Q: What does r²SCAN+rVV10 give for a-Ga0.95Mg0.05O1.48 (remark: a learned potential made the glass; this method failed its lab check; its conductivities tend to be low)?
A: The Allen-Feldman thermal conductivity at 300 K is 0.906 W/(m K) and the thermal diffusivity at 300 K is 0.352 mm²/s.

Q: What does r²SCAN+rVV10 give for amorphous Al51Si49 oxynitride with 22% N (remark: a learned potential made the glass; this method failed its lab check; its conductivities tend to be low)?
A: The Allen-Feldman thermal conductivity at 300 K is 1.19 W/(m K) and the thermal diffusivity at 300 K is 0.551 mm²/s.

Q: What does r²SCAN+rVV10 give for a-Si0.44Ca0.4Al0.16O1.52 (remark: a learned potential made the glass; this method failed its lab check; its conductivities tend to be low)?
A: The Allen-Feldman thermal conductivity at 300 K is 0.846 W/(m K) and the thermal diffusivity at 300 K is 0.415 mm²/s.

Task: estimate the r²SCAN+rVV10 result for a-TeO2-Li2O-TiO2 (molar ratio 80:15:5) (remark: a learned potential made the glass; this method failed its lab check; its conductivities tend to be low).
Answer: Allen-Feldman thermal conductivity at 300 K 0.528 W/(m K) and thermal diffusivity at 300 K 0.248 mm²/s

Task: estimate the r²SCAN+rVV10 result for a-La0.45Te0.55O1.78 (remark: a learned potential made the glass; this method failed its lab check; its conductivities tend to be low).
Answer: Allen-Feldman thermal conductivity at 300 K 0.497 W/(m K) and thermal diffusivity at 300 K 0.254 mm²/s

Q: What does r²SCAN+rVV10 give for a-Sn0.36Zr0.26Mg0.2Ga0.18O1.71 (remark: a learned potential made the glass; this method failed its lab check; its conductivities tend to be low)?
A: The Allen-Feldman thermal conductivity at 300 K is 0.905 W/(m K) and the thermal diffusivity at 300 K is 0.364 mm²/s.

Task: estimate the r²SCAN+rVV10 result for amorphous C81H19 at 2.206 g/cm³ (remark: a learned potential made the glass; this method failed its lab check; its conductivities tend to be low).
Answer: Allen-Feldman thermal conductivity at 300 K 1.53 W/(m K) and thermal diffusivity at 300 K 0.835 mm²/s

Q: What does r²SCAN+rVV10 give for amorphous Nb51Ti27La22 oxide (remark: a learned potential made the glass; this method failed its lab check; its conductivities tend to be low)?
A: The Allen-Feldman thermal conductivity at 300 K is 0.807 W/(m K) and the thermal diffusivity at 300 K is 0.354 mm²/s.